Calculated properties

Task: estimate the r²SCAN+rVV10 with HSE06 band edges result for a substitutional C impurity at the O site in Te₄O₉ (R3̄) (at (0.03, 0.77, 0.55), Wyckoff 18f, μi from equilibrium with the crystal's decomposition phases) (remark: further charges may be stable).
Answer: defect formation energy at mid-gap 5.74 eV

Q: What does DFT-r2SCAN give for a (1 0 1)-oriented stannite Cu₂HgSnS₄ surface (outermost layer half a layer of Hg, subsurface S)?
A: The specific surface energy is 0.46 J m-2.

Task: estimate the DFT-r2SCAN result for TaNbP₂ (Imm2).
Answer: imaginary part of the dielectric constant due to interband transitions at 0.5 eV 39, imaginary part of the dielectric constant due to interband transitions at 0.75 eV 29, imaginary part of the dielectric constant due to interband transitions at 1 eV 32, imaginary part of the dielectric constant due to interband transitions at 1.25 eV 22, imaginary part of the dielectric constant due to interband transitions at 1.5 eV 18 and imaginary part of the dielectric constant due to interband transitions at 2 eV 20

Q: What does G₀W₀@r²SCAN give for LiTaO₂ (P6₃/mmc)?
A: The calculated difference between the direct and fundamental G0W0 band gaps without excitonic effects is 0.00 eV.

Task: estimate the DFT-r2SCAN result for Y₃ScO₆ (R3̄).
Answer: static dielectric constant κ 13.1

Task: estimate the r²SCAN+rVV10 result for Cd₃MoN₄ (Pmn2₁).
Answer: electron effective mass m* 1.09 m_0

Q: What does r²SCAN+rVV10 give for Cs₂Y₂PuS₆ (C2/m)?
A: The convex hull distance ΔE_hull is 8 meV atom⁻¹, the energy of cohesion is 5.03 eV atom⁻¹, the density ρ is 4.29 g/cm³ and the formation energy with SOC is -2.089 eV atom⁻¹.

Q: What does r²SCAN+rVV10 give for non-crystalline lanthanum niobium barium oxide (La₀.₅Nb₀.₃₇Ba₀.₁₃O₁.₈₀₅) (remark: a learned potential made the glass)?
A: The minimum thermal conductivity κ_min at 300 K from the Cahill model is 0.68 W m⁻¹ K⁻¹, the Cahill-Pohl lower limit to the thermal conductivity at high T is 0.73 W m⁻¹ K⁻¹, the longitudinal sound velocity is 4.19 km/s and the transverse sound velocity is 2.05 km/s.

Task: estimate the DFT-r2SCAN result for CsLiSi₂O₅ (P2₁).
Answer: hole mass along the b-axis 13 m_0, m* of holes at 7° from the normal to (100) 20 m_0 and hole effective mass at 7° from the c axis 33 m_0

Q: What does DFT-r2SCAN give for Ca₂YTaO₆ (Pc)?
A: The convex hull distance ΔE_hull is 15 meV atom⁻¹, the energy of cohesion is 6.79 eV atom⁻¹, the density ρ is 5.68 g/cm³ and the formation energy with SOC is -3.458 eV atom⁻¹.

Task: estimate the BEEF-vdW result for VAg2 (Cmcm).
Answer: total magnetic moment per atom 0.00 μB per atom

Task: estimate the DFT-HSE06 result for a (011̄11)-oriented Sb₂Te₂S surface (R3̄m) (outermost layer Te, subsurface Sb, from the bulk band edges).
Answer: VBM depth below vacuum 4.61 eV